formula & space group & case & theory & result \\
\hline
monoclinic RaMnOsO$_6$ & C2 & - & r2SCAN+U & conduction-band effective mass along the bc-plane normal 2.2 m_0; m$_e$* along b 4.6 m_0; conduction-band effective mass along c 32 m_0 \\
tetragonal Ti$_2$NbRh$_2$Al$_5$ & P4/mbm & - & r2SCAN meta-GGA & 400–700 nm absorption cross section per volume of a sphere in water in the small-particle limit 14 μm²/μm³; 700–1350 nm absorption cross section per volume of a sphere in water in the small-particle limit 4.2 μm²/μm³ \\
rhombohedral NiPtTe$_2$ & R3m & - & r2SCAN+rVV10 & wavelength of the reflectance dip 420 nm; reflectivity at the bottom of the spectral dip 40 % \\
monoclinic InB$_3$As$_4$ & Cm & - & GGA-PBEsol & E$_f$ 0.4 eV per atom \\
BaAl3 & Pmmm & - & r2SCAN meta-GGA & calculated band-gap energy 0.0 eV \\
Zr6AuBi & Pm-3 & (211) surface, ending in 2 Zr over Zr2AuBi & r2SCAN meta-GGA & outward displacement of the outermost Zr atoms relative to the slab centre -0.26 Å \\
hexagonal Ba$_3$Fe$_2$RuO$_9$ & P6$_3$mc & - & r2SCAN+U & shear modulus 59.7 GPa; modulus of elasticity in tension 155 GPa; ν 0.30; volumetric mass density 6.34 g/cc; modulus of hydrostatic compression 126 GPa; A^U 0.38 \\
hexagonal PbTe (lead(II) telluride) & P6$_3$/mmc & +1% strain applied along the [0001] axis & GFN1-xTB (tight binding) & strain energy 0.534 meV/atom; applied uniaxial stress (σ > 0 for tension) 0.584 GPa \\